Computed values

1. Rb3Cr3SeS5 [Cm]: HSE06 hybrid DFT mass per unit volume 4.072 g cm⁻³, mean NN distance 2.649 Å, a-axis length 6.400 Å, b lattice parameter 11.09 Å, unit cell dimension c 7.788 Å, β (conventional cell) 105.9 deg
2. rhombohedral Hf-Co-Zn compound Hf₂Co₃Zn [#166]: r2SCAN meta-GGA color coordinate L* 80, redness (a*) 1, b* value 0.00, C*ab 1
3. Ba6AgN2 [C2/m]: r2SCAN+rVV10 plasma energy ħω_p 1.47 eV, Fermi-surface rms average of vF 2.95 ×10⁵ m/s, ρ0 × λ 71.1 ×10⁻¹⁶ Ω m², lowest Drude plasma frequency 0.96 eV, largest principal plasma frequency 1.84 eV, ρλ along the most favorable axis 46.3 ×10⁻¹⁶ Ω m²
4. tetragonal AsCaFRu [#129]: r2SCAN meta-GGA EFG asymmetry (As) 0.00, modulus of the arsenic nuclear quadrupole coupling e²Qq/h 49.7 MHz, maximum arsenic nuclear quadrupole resonance (NQR) frequency 24.9 MHz, main component Vzz of the EFG tensor at F -0.34 ×10²¹ V/m², EFG asymmetry (F) 0.00
5. trigonal iron gold chromium sulfide FeAu₂CrS₄ [#164]: r2SCAN meta-GGA elastic stiffness constant C11 119 GPa, elastic stiffness constant C12 44.0 GPa, elastic stiffness constant C13 69.2 GPa, elastic stiffness constant C33 350 GPa, elastic stiffness constant C44 20.5 GPa, elastic stiffness constant C14 1.0 GPa
6. C10H18MnN4O10 [C2/m]: r2SCAN+U+rVV10 convex hull distance ΔE_hull 186 meV per atom, mass per unit volume 1.81 g cm⁻³
7. tetragonal Mg-La-Ag compound Mg₃La₄Ag [#123]: AM05 DOS within ~0.2 eV of EF 1.041 states/eV per atom
8. (010) orthorhombic BaITe surface [#71], 9.7 Å thin film: DFT (PBEsol) surface formation energy 0.1 J/m^2
9. tetragonal Ru-Pt compound RuPt₃ [#123]: HSE06 hybrid DFT (remark: doubtful: it includes the strain energy of another functional's geometry) ΔEf 0.0 eV/atom
10. orthorhombic CrCu₂Se₄Si [#31], (100) plane strained biaxially by +1.2%: PBEsol+DMFT maximum long-time d-shell magnetic moment in the paramagnetic phase 4.469 μ_B, largest instantaneous d-shell moment m_inst 4.534 μ_B
11. Cu2ZnHfS4 [I-42m], +1.6% biaxial strain in the (001) plane, other dimensions held: DFT (PBEsol) (remark: doubtful) static k value 11
12. monoclinic Sr-Ni-Ga compound Sr₃Ni₃Ga₄ [#12]: r2SCAN meta-GGA calculated band gap Eg 0.0 eV
13. (101) tetragonal hafnium palladium antimonide Hf₂PdSb₃ surface [#115], terminated by Sb over Pd and, on the other side, terminated by Sb over Sb and Hf: r2SCAN meta-GGA averaged surface energy E_surf 1.13 J/m^2, average isotropic surface stress (positive = tensile) 0.6 N/m
14. (100) triclinic aluminum titanium tungsten oxide AlTiW₂O₈ surface [#2], terminated by 4 O over AlTiW₂: r2SCAN+U surface formation energy 1.4 J/m^2
15. ZnMnCr4Se8 [F-43m]: r2SCAN and HSE06 highest polar longitudinal optical phonon frequency 292 1/cm
16. hexagonal titanium aluminum tin carbide Ti₄AlSnC₂ [#187]: r2SCAN meta-GGA main component Vzz of the EFG tensor at C 0.20 ×10²¹ V/m², EFG asymmetry (C) 0.00
17. monoclinic ClSTi [#12]: r2SCAN+rVV10 ΔEf -1.8 eV/atom
18. orthorhombic V-Mo-Ru compound V₄MoRu₃ [#47]: r2SCAN meta-GGA DOS at EF 0.90 per eV per atom
19. Ho3Fe2Ge4 [C2/m], (100) surface: r2SCAN meta-GGA WF 3.0 eV
20. orthorhombic ordered AgSn₀.₅Ge₀.₅S₂ [#31], hole carriers: HSE06 + spin-orbit coupling thermoelectric power (TEP) at 600 K with doping of 1e+18 per cubic centimetre 662 μV/K, thermoelectric power (TEP) at 600 K with doping of 1e+19 per cubic centimetre 464 μV/K, thermoelectric power (TEP) at 600 K with doping of 1e+20 per cubic centimetre 267 μV/K, thermoelectric power (TEP) at 600 K with doping of 1e+21 per cubic centimetre 88 μV/K
21. rhombohedral graphite (C) [R-3m], +3.38% shear strain between [1-100] and [11-20]: DFT-LDA lowest ω_opt(Γ) (< 0 if imaginary) 880.7 1/cm
22. trigonal As₂Bi₄S₃ [#164]: r2SCAN+D3(BJ) conduction-band effective mass 0.13 m0
23. orthorhombic scandium tantalum nitride Sc₂TaN₃ [#62]: r2SCAN meta-GGA shear modulus of elasticity 187 GPa, tensile modulus 453 GPa
24. trigonal cesium lead mercury chloride Cs₃PbHg₂Cl₉ [#164]: r2SCAN+rVV10 shifted to the HSE06 gap static index of refraction (electronic only) 2.01, electronic contribution to the dielectric constant 4.03, n(589 nm) 2.17, birefringence Δn at long wavelengths 0.016, birefringence value (Δn) at λ = 589 nm 0.044, direct absorption onset at α = 1 μm⁻¹ 2.75 eV